Calculated properties

Within a hydrogen-like model (on r²SCAN+rVV10's band mass), a substitutional yttrium impurity at the tin site in tetragonal As4Cd2SiSn (I-4, tetragonal) (remark: a hydrogen-like estimate) is found to have a defect's acceptor level, above the valence-band top of 0.02 eV and a defect's deepest level, from the nearer band edge of 0.02 eV.
Within r²SCAN, against HSE06's band edges, carbon at an interstitial site in YGG (yttrium gallium garnet) is found to have a defect's acceptor level, above the valence-band top of 3.79 eV and a defect's deepest level, from the nearer band edge of 2.48 eV.